First-principles data

With HSE, we obtain for a tellurium atom occupying a gallium site in Ga₄₀O₆₀ glass (mean value for the sites sampled) (remark: this method missed its lab check; a learned potential made the glass; only 2 of 6 sites gave a value) a vertical CTL (+3 → +2) vs. VBM of 3.19 eV and an unrelaxed charge transition level, energy below E_CBM, +3 → +2 in the +3 geometry of 0.57 eV.